Computed values

compound, symmetry, system, functional, result, experimental value
NaCuTiS3, "Pnma, No. 62", -, r2SCAN, volumetric mass density 3.47 g/cm³; energy relative to competing phases -22 meV atom⁻¹; cohesive energy 4.33 eV per atom, -
zirconium(IV) bromide, "P21/c, No. 14", -, r2SCAN+rVV10, volumetric mass density 4.41 g/cm³; energy relative to competing phases 78 meV atom⁻¹; cohesive energy 3.89 eV per atom, "ZrBr4 (Pa-3): density = 3.98 g/cm³, cohesive energy = 3.75 eV per atom (heats of formation)"
Ce3Pt3Bi4, I-43d, -, r2SCAN+rVV10, volumetric mass density 12.37 g/cm³, -
LiAuO2, "C2/m, No. 12", -, r2SCAN+rVV10, volumetric mass density 8.89 g/cm³; cohesive energy 3.75 eV per atom, -
chalcopyrite copper indium ditelluride, -, -, r2SCAN+rVV10, volumetric mass density 6.04 g/cm³; energy relative to competing phases -27 meV atom⁻¹; cohesive energy 3.28 eV per atom, "density = 6.1 g/cm³ (chalcopyrite), cohesive energy = 2.78 eV per atom (mass spectrometry)"
KBaVO4, "P-3m1, No. 164", -, r2SCAN, volumetric mass density 3.87 g/cm³; energy relative to competing phases 74 meV atom⁻¹; cohesive energy 5.51 eV per atom, -
Ti3Fe3N, Fd-3m, -, PBEsol, volumetric mass density 6.69 g/cm³; DOS(EF) 1.08 per eV per atom, -
PbSb2O6-type calcium metaantimonate, -, -, r2SCAN+rVV10, volumetric mass density 5.30 g/cm³; cohesive energy 4.90 eV per atom, -
Na2MgF4, "Cmmm, No. 65", -, r2SCAN, volumetric mass density 2.59 g/cm³; cohesive energy 4.37 eV per atom, -
K9V2P4F5, "Cm, No. 8", -, r2SCAN, volumetric mass density 2.17 g/cm³; energy relative to competing phases 43 meV atom⁻¹; cohesive energy 3.49 eV per atom; DOS(EF) 0.02 per eV per atom, -
Fe2Ru(CN)6, "P-31m, No. 162", NSP calculation, r2SCAN, volumetric mass density 3.40 g/cm³; cohesive energy 5.63 eV per atom, -
Ti2TcHg, "P4/mmm, No. 123", -, r2SCAN, volumetric mass density 9.85 g/cm³; energy relative to competing phases -3 meV atom⁻¹; cohesive energy 4.39 eV per atom; DOS(EF) 0.74 per eV per atom, -
CaY2SnO6, "P1, No. 1", -, PBE, volumetric mass density 4.91 g/cm³; energy relative to competing phases -5 meV atom⁻¹; cohesive energy 6.13 eV per atom, -
Rb4Cu4S5, "Cmmm, No. 65", -, r2SCAN, volumetric mass density 3.92 g/cm³; energy relative to competing phases 42 meV atom⁻¹; cohesive energy 3.36 eV per atom; DOS(EF) 0.51 per eV per atom, -
ThAsN, "P4/nmm, No. 129", -, r2SCAN+rVV10, volumetric mass density 8.48 g/cm³; energy relative to competing phases 36 meV atom⁻¹; cohesive energy 6.27 eV per atom; DOS(EF) 0.22 per eV per atom, -
AuSiAs, Cc, -, r2SCAN+rVV10, volumetric mass density 8.20 g/cm³; energy relative to competing phases -81 meV atom⁻¹; cohesive energy 4.05 eV per atom, -
KMnVF6, "Imma, No. 74", -, r2SCAN+U, volumetric mass density 2.97 g/cm³; energy relative to competing phases 40 meV atom⁻¹, -
CaPtSi3, "I4mm, No. 107", -, r2SCAN, volumetric mass density 6.04 g/cm³; energy relative to competing phases 13 meV atom⁻¹; cohesive energy 5.03 eV per atom; DOS(EF) 0.28 per eV per atom, -
TlBa2TaO6, "I4/m, No. 87", -, r2SCAN+rVV10, volumetric mass density 8.49 g/cm³; cohesive energy 5.97 eV per atom, -
Ni3InPb2, P6/mmm, -, r2SCAN, volumetric mass density 10.70 g/cm³; energy relative to competing phases 89 meV atom⁻¹; cohesive energy 3.65 eV per atom; DOS(EF) 0.42 per eV per atom, -
ordered Hg0.5Cd0.5S, "P3m1, No. 156", -, r2SCAN, volumetric mass density 6.09 g/cm³; energy relative to competing phases 19 meV atom⁻¹; cohesive energy 2.37 eV per atom, -
Sc2BiSb, "R-3m, No. 166", -, r2SCAN, volumetric mass density 6.65 g/cm³; energy relative to competing phases 9 meV atom⁻¹; cohesive energy 4.20 eV per atom; DOS(EF) 0.15 per eV per atom, -
BaZn3Sb3, "C2/m, No. 12", -, r2SCAN, volumetric mass density 5.71 g/cm³; cohesive energy 2.43 eV per atom; DOS(EF) 0.072 per eV per atom, -
Cs2ZnSiTe4, "I-42m, No. 121", -, r2SCAN, volumetric mass density 4.82 g/cm³; energy relative to competing phases 29 meV atom⁻¹; cohesive energy 2.83 eV per atom, -